Task: estimate the DFT-r2SCAN result for orthorhombic Al3Nb12W in Pmmm.
Answer: energy above hull 12 meV/atom, cohesive energy 6.19 eV/atom, states at Fermi level 0.95 per eV per atom, unenhanced Sommerfeld coefficient 36.0 mJ/(mol K²), density 8.19 g/cm³ and formation energy with spin-orbit coupling -0.191 eV/atom

In the lab, Ru2Si (Pnma) shows a density of 9.749 g/cm³ (X-ray).
Q: What does DFT-r2SCAN give for cubic Ru2Si in Fd-3m?
A: The energy above hull is 82 meV/atom, the cohesive energy is 6.11 eV/atom, the states at Fermi level is 0.61 per eV per atom, the unenhanced Sommerfeld coefficient is 4.32 mJ/(mol K²) and the density is 9.74 g/cm³.

Q: What does r2SCAN+rVV10 give for SnTeSe4 in P2/m?
A: The energy above hull is 19 meV/atom, the cohesive energy is 3.01 eV/atom, the states at Fermi level is 0.04 per eV per atom, the unenhanced Sommerfeld coefficient is 0.60 mJ/(mol K²), the density is 5.71 g/cm³ and the formation energy with spin-orbit coupling is -0.201 eV/atom.

Task: estimate the DFT-r2SCAN result for orthorhombic PPd4Si in Pnma.
Answer: energy above hull 10 meV/atom, cohesive energy 4.67 eV/atom, states at Fermi level 0.35 per eV per atom, unenhanced Sommerfeld coefficient 4.98 mJ/(mol K²) and density 9.38 g/cm³

Q: What does DFT-r2SCAN give for orthorhombic Na2O7Os2 in Imma?
A: The energy above hull is 0.0 meV/atom, the cohesive energy is 4.88 eV/atom, the states at Fermi level is 0.21 per eV per atom, the unenhanced Sommerfeld coefficient is 5.5 mJ/(mol K²), the density is 6.66 g/cm³ and the formation energy with spin-orbit coupling is -1.405 eV/atom.

Q: What does DFT-r2SCAN give for TlRu2O8 in C2/m?
A: The energy above hull is 92 meV/atom, the cohesive energy is 4.16 eV/atom, the states at Fermi level is 0.60 per eV per atom, the unenhanced Sommerfeld coefficient is 15.5 mJ/(mol K²), the density is 4.74 g/cm³ and the formation energy with spin-orbit coupling is -0.744 eV/atom.

Q: What does DFT-r2SCAN give for HoRu2Si2 in I4/mmm?
A: The energy above hull is 0.0 meV/atom, the states at Fermi level is 0.42 per eV per atom, the unenhanced Sommerfeld coefficient is 4.90 mJ/(mol K²) and the density is 8.58 g/cm³.

Task: estimate the DFT-r2SCAN result for Hf3Rh2Si3 in Cmcm.
Answer: energy above hull 14 meV/atom, cohesive energy 6.54 eV/atom, states at Fermi level 0.55 per eV per atom, unenhanced Sommerfeld coefficient 10.32 mJ/(mol K²), density 10.63 g/cm³ and formation energy with spin-orbit coupling -1.041 eV/atom